{"compound": "GaTeSiAs", "system": "2D sheet, 180°-twisted bilayer, Te-on-As stacking", "method": "rev-vdW-DF2", "bilayer binding energy [J/m^2]": 0.171}
{"compound": "ZrSeHI", "system": "2D sheet, two monolayers in the same orientation, selenium above zirconium", "method": "vdW-DF-cx", "bilayer binding energy [J/m^2]": 0.330}